[r2SCAN meta-GGA] Ta6NbPd (Cmmm): EFG V_zz (Nb) = 10.8 ×10²¹ V/m², asymmetry parameter of the electric field gradient at Nb = 0.04, Nb NQCC (absolute value) = 83.9 MHz, highest nuclear quadrupole resonance frequency of niobium = 14.0 MHz, EFG V_zz (Pd) = -2.52 ×10²¹ V/m², asymmetry parameter of the electric field gradient at Pd = 0.50
[DD-RSH-CAM] C2H6O6 (P21/c, monoclinic), 6 GPa: theoretical bandgap = 8.18 eV
[PBEsol + SOC] Nb2CTeS (P3m1, trigonal): critical temperature T_c (Coulomb pseudopotential μ* = 0.10) = 0.00 K, critical temperature T_c (Coulomb pseudopotential μ* = 0.16) = 0.00 K
[r2SCAN meta-GGA] Sr4InBi (Pmmn, orthorhombic): CIE 1976 lightness = 70, CIELAB red-green coordinate a* = 5, CIELAB b* = 1, CIELAB chroma = 5
[r2SCAN meta-GGA] Ba3CaBi2O9 (P-3m1): DOS effective mass m_d* of the conduction band = 0.24 m₀, N_C (300 K) = 3e+18 cm⁻³, energy of the next conduction band above the lowest one = 4.19 eV, valence-band hole effective mass = 2.3 m₀, hole DOS effective mass = 6.5 m₀, valence-band effective DOS at 300 K = 4.1e+20 cm⁻³
[r2SCAN+rVV10] Ta2S8At (I422): mean atoms-in-molecules (AIM) charge on Ta = 1.96 e, mean atoms-in-molecules (AIM) charge on S = -0.46 e, mean atoms-in-molecules (AIM) charge on At = -0.19 e
[r2SCAN meta-GGA] Ca3Rh2Ga4 (C2/m, monoclinic): mean atoms-in-molecules (AIM) charge on Ca = 1.37 e, mean atoms-in-molecules (AIM) charge on Rh = -1.38 e, mean atoms-in-molecules (AIM) charge on Ga = -0.34 e
[r2SCAN meta-GGA] LaFeSn2 (P-1, triclinic): bulk modulus B = 67 GPa
[r2SCAN meta-GGA] Pt2Ge (P-62m, hexagonal), lattice parameters set to Ni2Ge values: density of states N(E) averaged over approximately E_F ± 0.2 eV = 0.161 states/eV per atom
[DFT (PBEsol)] LaYRu2Co2B4 (C222, orthorhombic), +1.5% uniaxial strain parallel to [100] (remark: without LO-TO splitting): maximum zone-center phonon frequency (no LO-TO splitting) = 717 1/cm
[r2SCAN+rVV10] amorphous Si90Ge10 oxide (remark: a learned potential made the glass): mass density ρ_m = 2.357 g cm⁻³, Young's modulus = 67.332 GPa, average coordination number of the cations = 4.005, average bond length = 1.634 Å, ΔE_f = -2.842 eV/atom
[r2SCAN+rVV10 with HSE06 band edges] P63/mmc WSe2(0001) on Pnnm RuSb2(010): valence band offset E_v(WSe2) − E_v(RuSb2) = 0.16 eV, conduction band offset E_c(WSe2) − E_c(RuSb2) = 1.06 eV
[r2SCAN meta-GGA] Cu2IrIn (P4/mmm, tetragonal): copper 3d occupation number per atom = 9.7, mean energy of the filled copper 3d states measured from the Fermi level = -3.00 eV, iridium 5d occupation number per atom = 8.3, mean energy of the filled iridium 5d states measured from the Fermi level = -2.47 eV, indium 5s occupation number per atom = 1.2, mean energy of the filled indium 5s states measured from the Fermi level = -6.77 eV
[r2SCAN meta-GGA] Hf5NbZn4 (P4/mmm, tetragonal): ħω_p = 3.48 eV, root-mean-square Fermi velocity = 3.57 ×10⁵ m/s, figure of merit ρ_0λ = 15.8 ×10⁻¹⁶ Ω m², minimum unscreened plasma frequency = 1.66 eV, largest principal value of ω_p = 4.10 eV, best-axis ρλ = 11.8 ×10⁻¹⁶ Ω m²
[r2SCAN meta-GGA] Ba2CaMg2 (P21/m): avg. Bader vol. (Ba) = 43.4 Å³, avg. Bader vol. (Ca) = 25.6 Å³, avg. Bader vol. (Mg) = 51.1 Å³
[r2SCAN meta-GGA] Fe2Ni5Si (Pbam, orthorhombic): distance between the nearest nickel and silicon atoms = 2.39 Å, distance between the nearest iron and nickel atoms = 2.45 Å